orthorhombic V3P2O8 in Pca2_1, orthorhombic was studied in r²SCAN+U, where its volume of the unit cell (Z = 4) equals 600.6 Å³.